Simulation summary

Calculations on V3IrRh (Cmmm) with MACE-MPA-0 (machine-learned potential) yield a unit cell volume (Z = 4) of 272.5 Å³.
With DFT-PBEsol, we obtain for NaCl-type LaP a unit cell volume of 213.7 Å³, a number of atoms in the cell of 8 and a volume per atom of 26.71 Å³.
With r2SCAN+rVV10, we obtain for P4 S1 (Pmmn, no. 59) a unit cell volume (Z = 2) of 222.8 Å³.
Calculations on MgHg2Zn2Se5 (C2221) with DFT-PBEsol yield a unit cell volume (40 atoms) of 1027 Å³.